First-principles data

Cs₂KInP₂ (Ibam)
functional: r2SCAN
cell volume V: 834.5 Å³
number of formula units Z: 4

Ti₃Ag₂NiGaAl₂ (Amm2)
functional: HSE12s
cell volume V: 279.5 Å³
number of atoms in the cell: 18

WAl (P4/nmm)
functional: r2SCAN
cell volume V (4 atoms): 61.38 Å³
volume per atom: 15.35 Å³

bcc In
functional: PBEsol
cell volume V: 51.43 Å³
number of atoms in the cell: 2
volume per atom: 25.72 Å³

Au₂RuSe₃ (P2₁)
functional: r2SCAN+rVV10
cell volume V: 506.2 Å³
number of atoms in the cell: 24

Mg₃NiO₄ (Pm3̄m)
functional: r2SCAN
cell volume V: 73.47 Å³
number of formula units Z: 1

TaPtAl (F4̄3m)
functional: MS2
cell volume V (12 atoms): 217.1 Å³

MgAl₄Sb₅ (I4̄)
functional: r2SCAN+rVV10
cell volume V (Z = 2): 599.0 Å³
volume per atom: 29.95 Å³

SnBiTe3 (P21/m)
functional: PBEsol
cell volume V (10 atoms): 332.8 Å³

SnPb₃S₄ (Pm3̄m)
functional: PBE
cell volume V (Z = 1): 213.3 Å³
volume per atom: 26.66 Å³

orthorhombic MoB
functional: HSEsol
cell volume V (8 atoms): 80.09 Å³
volume per atom: 10.01 Å³

MnP-type PtGe (Pnma)
functional: PBEsol
cell volume V (Z = 4): 129.4 Å³

RbKCdO₂ (I4mm)
functional: r2SCAN
cell volume V: 229.9 Å³
number of atoms in the cell: 10

MgHg4SeTe4 (Imm2)
functional: MACE-MPA-0 (machine-learned potential)
cell volume V: 703.8 Å³
number of formula units Z: 2

BaV2O5(SeO3) (Pnma)
functional: PBEsol
cell volume V (48 atoms): 668.6 Å³

PdSn₃Bi₃ (I4mm)
functional: HSE06
cell volume V: 376.0 Å³
number of formula units Z: 2
volume per atom: 26.85 Å³